CuHgO(SO4) (C2/c) by r2SCAN meta-GGA -> cell volume V (32 atoms) 407.0 Å³